First-principles data

crystal & space group & method & result \\
\hline
AlNi4Ta2Ge5 & #139 & r2SCAN meta-GGA & unit cell volume (24 atoms) 328.8 Å³; volume per atom 13.70 Å³ \\
GeSi2O6 & #21 & rigid-ion Morse (force field) & unit cell volume 268.0 Å³; number of formula units Z 2 \\
ZrPd & Cmcm & r2SCAN meta-GGA & unit cell volume (8 atoms) 152.2 Å³; volume per atom 19.02 Å³ \\
Mo3Ru2Ni & P-6m2 & OFR2 & unit cell volume 83.81 Å³; number of atoms in the cell 6; volume per atom 13.97 Å³ \\
VSb3Se8 & #166 & r2SCAN+rVV10 & unit cell volume (hexagonal axes) 926.3 Å³; number of formula units Z 3; volume per atom 25.73 Å³ \\
La2GeCl2 & #166 & r2SCAN+D3(BJ) & unit cell volume (hexagonal axes, Z = 3) 458.7 Å³ \\
InCd2LiSe4 & #121 & PET-MAD-S 1.6+D3(BJ) (machine-learned potential) & unit cell volume 431.2 Å³; number of formula units Z 2 \\
AlGa2LaMg & #119 & MACE-MPA-0 (machine-learned potential) & unit cell volume (10 atoms) 215.9 Å³; volume per atom 21.59 Å³ \\
SiTe & #216 & DFT-LDA & unit cell volume (8 atoms) 258.6 Å³ \\
PdCa16Cs15I16Br32 & #8 & r2SCAN0 & unit cell volume (Z = 2) 6280 Å³ \\
Xe & #69 & HSE06+D3 & unit cell volume 630.7 Å³; number of atoms in the cell 8 \\
PbCa2O4 & #55 & MACE-MPA-0 (machine-learned potential) & unit cell volume (Z = 2) 200.3 Å³ \\
Nb3HfC2N2 & #187 & MACE-MPA-0 (machine-learned potential) & unit cell volume (8 atoms) 90.64 Å³ \\
alpha-GeS & - & rVV10 & unit cell volume (Z = 4) 177.7 Å³ \\
PbSr4O5 & #11 & r2SCAN+rVV10 & unit cell volume 341.8 Å³; number of atoms in the cell 20 \\
Cu3Sb & P-3 & r2SCAN meta-GGA & unit cell volume (12 atoms) 197.4 Å³; volume per atom 16.45 Å³ \\